Computed values

[r²SCAN + SOC] YMgAl (#189), CB electrons (remark: The undoped crystal's own electrons and holes change the coefficient by 10 μV/K or more up to 10²¹ per cm³ at 300 K, up to 10²¹ at 600 K and up to 10²¹ at 900 K, and the second set's often at heavier doping and lower temperature too. Those values hang on the overlap, and on giving electrons and holes the same relaxation time. r2SCAN can close a real gap. HSE06 gives these bands no gap): S (900 K, doping 1e+18 cm⁻³) = -24 uV/K, S (900 K, doping 1e+19 cm⁻³) = -25 uV/K, S (900 K, doping 1e+20 cm⁻³) = -28 uV/K, S (900 K, doping 1e+21 cm⁻³) = -44 uV/K